DFT results

According to r2SCAN meta-GGA, orthorhombic Y2Mo3O12 (Pbcn) has a distance to the next valence band of 0.00 eV.
At the r2SCAN+rVV10 shifted to the HSE06 gap level, C₆H₁₄N₂ (No. 14) shows a refractive index at 589 nm (at 28° from a) of 1.62, a refractive index at 589 nm (along b) of 1.62 and a refractive index at 589 nm (at 20° from c) of 1.67.